Simulation summary

[HSE06] diamond-cubic germanium in Fd-3m, B on a lattice site neighboring F at an interstitial site: total magnetic moment in charge state 0 = 0 Bohr magnetons, total magnetic moment in charge state -2 = 0 Bohr magnetons